Computed values

compound	space group	functional	remark	result
hexagonal ZnSe	-	HSE	-	magnetic moment per formula unit 0.00 μB
HfVS<sub>4</sub>	P2/m	r²SCAN	-	net magnetic moment 1.01 μB/formula unit
Li<sub>2</sub>ScMgSnSb	R3m	HSE	-	magnetic moment 0.00 μB/formula unit
MnAs<sub>3</sub>O<sub>9</sub>	P-1	PBE+U	another spin order may be lower	total magnetic moment 4.00 μB per formula unit
InTiTaN<sub>4</sub>	Ima2	r²SCAN	-	net magnetic moment 0.00 μB/formula unit
ScMn<sub>3</sub>P<sub>3</sub>	Cm	r2SCAN+rVV10	-	net magnetic moment 1.78 μB per formula unit
TiSi2O6	I-42d	r²SCAN	-	net moment m per formula unit 0.00 Bohr magnetons
ScSeBr	Pmmn	r2SCAN+rVV10	-	magnetic moment 0.00 μB/formula unit